BiCr2TiO8 [Cmmm] by r²SCAN → Curie temperature 224 K, mean field temperature 405 K, Curie Weiss temperature 405 K, magnon bandwidth 152 meV
Tl2IrBr2F4 [C2/m] by r²SCAN+rVV10 → Curie temperature 1.9 K, mean field temperature 2.8 K, Curie Weiss temperature 2.8 K, magnon bandwidth 2.5 meV, spin wave stiffness 5.9 meV Å², exchange stiffness 0.01 pJ/m
Gd3YAl4O12 [Pm] by r²SCAN → Curie temperature 4.6 K, mean field temperature 7.2 K, Curie Weiss temperature -5.4 K, magnon bandwidth 0.76 meV, spin wave stiffness 3.6 meV Å², exchange stiffness 0.05 pJ/m
Ac3Ni2AlO9 [P-3m1] by r²SCAN → Curie temperature 394 K, mean field temperature 861 K, Curie Weiss temperature 861 K, magnon bandwidth 1040 meV
LiSrCrF6 [P312] by r²SCAN+U → Curie temperature 0.38 K, mean field temperature 0.49 K, Curie Weiss temperature 0.49 K, magnon bandwidth 0.12 meV, spin wave stiffness 0.40 meV Å², exchange stiffness 0.00 pJ/m
Ag4HfF10 [I4/m] by r²SCAN → Curie temperature 59 K, mean field temperature 189 K, Curie Weiss temperature 189 K, magnon bandwidth 351 meV